Simulation summary

compound & symmetry & system & functional & remark & result & lab value \\
\hline
Rb$_{2}$CuFeC$_{6}$N$_{6}$ & #139 & - & r2SCAN meta-GGA & has imaginary modes; without LO-TO splitting & maximum zone-center phonon frequency (no LO-TO splitting) 2210 cm⁻¹ & - \\
ZnIrSc$_{2}$ & #225 & - & r2SCAN meta-GGA & - & intensity reflection coefficient at 450 nm 37 %; intensity reflection coefficient at 550 nm 32 %; intensity reflection coefficient at 633 nm 40 %; intensity reflection coefficient at 650 nm 41 % & - \\
Sn$_{2}$Se$_{3}$ & #62 & (100) face, terminated by Sn (out of SnSe) over Se (out of SnSe), Se, Sn (out of SnSe), Se (out of SnSe) and SnSe & r2SCAN+rVV10 & - & outward displacement of the outermost Sn atoms relative to the slab centre -0.03 Å & - \\
PtRh$_{4}$Fe & #123 & - & r2SCAN meta-GGA & - & EFG V$_{zz}$ (Fe) -2.60 ×10²¹ V/m²; EFG asymmetry (Fe) 0.00 & - \\
TiRb$_{2}$Br$_{6}$ & #87 & lattice fixed to that of Rb$_{2}$ZrBr$_{6}$ & r2SCAN meta-GGA & - & direction-averaged optical dielectric constant 3.449; directionally averaged long-wavelength refractive index 1.857 & - \\
AuPd$_{2}$Ca$_{5}$ & #140 & - & r2SCAN meta-GGA & - & V/N 27 Å³/atom & - \\
CuLa$_{2}$RbSe$_{3}$S & #63 & - & r2SCAN+rVV10 & - & EFG V$_{zz}$ (S) 7.36 ×10²¹ V/m²; EFG asymmetry (S) 0.45; abs(C$_{Q}$) for S 12.4 MHz; highest nuclear quadrupole resonance frequency of sulfur 6.38 MHz & - \\
B27 FeB & - & - & AM05 & - & magnetic moment per atom 0.5 μB per atom & saturation moment per atom 0.56 μB (FeB type, bulk magnetic measurements) \\